{"compound": "beta-ThNi2P2", "method": "r2SCAN+rVV10", "volume of the conventional unit cell (Z = 2) [Å³]": 149.8}
{"compound": "tetragonal RhPd8", "space_group": "I4/mmm", "method": "r2SCAN+SOC", "volume of the conventional unit cell (18 atoms) [Å³]": 266.1, "volume per atom [Å³]": 14.78}
{"compound": "cubic Sr6PbGeO2", "space_group": "Fm-3m", "method": "DFT-r2SCAN", "volume of the conventional unit cell (40 atoms) [Å³]": 1065}
{"compound": "orthorhombic CsCu2Br3", "space_group": "Cmcm", "method": "r2SCAN+rVV10", "volume of the conventional unit cell [Å³]": 669.8, "number of formula units Z": 4}
{"compound": "VWN2", "space_group": "P-3m1", "method": "DFT-PBEsol", "volume of the conventional unit cell (Z = 1) [Å³]": 36.80, "volume per atom [Å³]": 9.200}
{"compound": "monoclinic Ba2Cu", "space_group": "C2/m", "method": "r2SCAN+rVV10", "volume of the conventional unit cell (12 atoms) [Å³]": 522.8}
{"compound": "monoclinic Ba2Ga2O5", "space_group": "C2/m", "method": "SevenNet-l3i5 (machine-learned potential)", "volume of the conventional unit cell [Å³]": 281.6, "number of formula units Z": 2}
{"compound": "tetragonal Fe4Ge", "space_group": "I4/m", "method": "DFT-r2SCAN", "volume of the conventional unit cell [Å³]": 121.5, "number of formula units Z": 2}
{"compound": "VNi5", "space_group": "F-43m", "method": "DFT-HSE06", "volume of the conventional unit cell [Å³]": 263.7, "number of formula units Z": 4}
{"compound": "monoclinic HfNbV2O8", "space_group": "P2", "method": "PET-OMat-S (machine-learned potential)", "volume of the conventional unit cell (12 atoms) [Å³]": 154.4}
{"compound": "monoclinic Zr3Nb2N5", "space_group": "C2/m", "method": "r2SCAN+SOC", "volume of the conventional unit cell [Å³]": 231.0, "number of atoms in the cell": 20}
{"compound": "AgMnF6", "space_group": "P-1", "method": "DFT-PBE", "volume of the conventional unit cell [Å³]": 224.3, "number of formula units Z": 2, "volume per atom [Å³]": 14.02}